Simulation summary

Formula & Symmetry & Method & Electronic heat capacity coefficient [mJ/(mol K²)] \\
\hline
Ni3Si & Pm-3m & PBEsol+DMFT & 7.156 \\